LaIrIn5 [P4/mmm]; r2SCAN; TCR at 300 K 0.35 % per K; electrical resistivity at 77 K 3.0 micro-ohm cm; resistivity of a 8 nm nanowire along the most favorable of the three axes at 300 K 28 micro-ohm cm; electronic mean free path λ at T = 300 K weighted by contribution to the current 12 nm; Drude scattering time τ at 300 K 15 fs; Wiedemann–Franz electronic thermal conductivity at 300 K 49 W m-1 K-1
wolframite-type MnReO4; r²SCAN+U shifted to the HSE06 gap; refractive index n (λ → ∞) 2.78; high-frequency dielectric constant ε∞ 7.72; refractive index n (λ = 589 nm) 2.32; Δn(λ → ∞) 0.408; double refraction for 589 nm light 0.944; direct optical absorption onset E_onset at 1 μm⁻¹ 1.62 eV